Calculated properties

When the europium scandium sulfide EuScS2 (R-3m) is calculated with r²SCAN, the maximum local magnetic moment is 6.76 Bohr magnetons, the Js is 0.00 T, the spin polarization ratio at the Fermi energy (absolute value) is 0.0 % and the energetic preference for ferromagnetism over the lowest-lying alternative ordering is -5 meV per magnetic atom.